Computed values

Compound & Space group & Functional & Remark & Result \\
\hline
Ti₂Ag intermetallic & I4/mmm, no. 139 & EAM (force field) & - & average volume per atom 17.9 Å^3/atom \\
CuScO₂ doped to 10^20.07 cm⁻³ with magnesium, grown at 1100 °C in 10^−2 bar of hydrogen with anion and copper shares of 0.53 and 1 respectively, and subsequently annealed at 775 °C & - & HSE06 defect energies in mass-action equilibrium & hydrogen from H2 or its compound with the anion, whichever gives it the lower chemical potential & log10 of the hole concentration in cm⁻³ 19.18; log10 of the compensating charge concentration in cm⁻³ 17.37; supersaturation Δμ -0.0326 eV \\
Ca₃NSb & Pm3̄m, no. 221 & RPBE & - & calculated E_gap 0.41 eV \\
KSm₂Sb₃Se₈ & Pnma, no. 62 & r2SCAN+rVV10 & - & average volume per atom 27.1 Å^3/atom \\
Al9O3N7 & R3m & r²SCAN & - & heat of formation -2.03 eV/atom \\
YScTe3 & R3m & optB86b-vdW & - & D_calc 5.44 g/cm3; signed distance to the hull of all other phases (positive above) 68 meV atom⁻¹ \\
KLi2Ag3S3 & P63/mcm & r2SCAN+rVV10 & - & average volume per atom 20.9 Å^3/atom \\
BeSSe₄ & I4̄, no. 82 & GGA-PBEsol & without LO-TO splitting & highest phonon wavenumber at q = 0 (without LO–TO splitting) 495 cm-1 \\